Formula, Space group, System, Theory, Remark, Result
Li4DyEr3S8, R-3m, -, DFT-HSE06, 4f levels left out, calculated band gap 2.9 eV
Ruddlesden–Popper Ba3Sn2O7, -, "K_Ba defect, Wyckoff site 4e at 0, 0, 0.19, growth conditions giving the lowest defect formation energy", r²SCAN with HSE06 band edges, further charges may be stable, defect formation energy E^f for a mid-gap Fermi level 0.33 eV
CaCr3(P2O7)2, P21/c, -, r²SCAN+U shifted to the HSE06 gap, -, direct absorption onset at α = 1 μm⁻¹ 3.73 eV; calculated absorption onset energy minus bandgap 0.10 eV; direct absorption onset at α = 10 μm⁻¹ 6.72 eV; direct absorption coefficient at 589 nm 0.00 per μm; limiting efficiency of a 0.5-micrometre-thick solar cell based on the direct absorption spectrum 0.3 %
Fm-3m MgO(100) on Fm-3m PbSe(100), -, -, r²SCAN+rVV10 with HSE06 band edges, -, hole barrier from MgO into PbSe -1.87 eV
NdY3S6, P21/m, -, DFT-r2SCAN, -, mean LO phonon frequency ω_LO 39 meV
Ca3Pd4Sb4, Immm, -, DFT-r2SCAN, -, λ_dip (reflectance) 530 nm; reflectivity at the dip 33 %
CoNiGe4, R-3m, -, MACE-MPA-0 (machine-learned potential), -, lowest optical phonon frequency at Γ (imaginary shown as negative) 70.06 cm-1
Sr2PdZn4Ge3, P-4m2, -, DFT-r2SCAN, -, ε_1 at 633 nm 10; imaginary part of the relative permittivity at 633 nm 21
S6O18, P-1, -, r²SCAN+D4, -, bulk elastic modulus 13 GPa
CPONCl2, P21/c, -, r²SCAN+rVV10 shifted to the HSE06 gap, -, refractive index at 20° from [001] at a wavelength of 589 nm 1.68; n_b(589 nm) 1.85; refractive index at 589 nm in a direction 34° from the a axis 1.98
K3Y3ZrTe8, R-3m, -, r²SCAN+rVV10, -, average atomic basin volume of potassium from Bader analysis 22.6 Å^3; average atomic basin volume of yttrium from Bader analysis 16.4 Å^3; average atomic basin volume of zirconium from Bader analysis 15.6 Å^3; average atomic basin volume of tellurium from Bader analysis 49.8 Å^3
WAl5, P6322, "Nb_Al defect (site 3 of 3), 1 out of 30", DFT-r2SCAN, -, substitutional energy 0.5 eV